Calculated properties

We ran r2SCAN+rVV10 on C8H6Br4 (space group P-1) and found that its mean Bader basin volume (C) is 9.4 Å³, its mean Bader basin volume (H) is 5.8 Å³ and its mean Bader basin volume (Br) is 36.7 Å³. We ran r²SCAN on La₂Mg₄NiAu intermetallic (space group Amm2, #38) and found that its mean Bader basin volume (La) is 27.2 Å³, its mean Bader basin volume (Mg) is 13.0 Å³, its mean Bader basin volume (Ni) is 39.4 Å³ and its mean Bader basin volume (Au) is 43.1 Å³. We ran r²SCAN on C15 Laves phase GdRu₂ and found that its mean Bader basin volume (Gd) is 16.4 Å³ and its mean Bader basin volume (Ru) is 19.1 Å³. When K₂Mg₃F₈ (potassium magnesium fluoride) (space group C2/m, #12) is calculated with r²SCAN, the mean Bader basin volume (K) is 19.7 Å³, the mean Bader basin volume (Mg) is 4.5 Å³ and the mean Bader basin volume (F) is 16.3 Å³.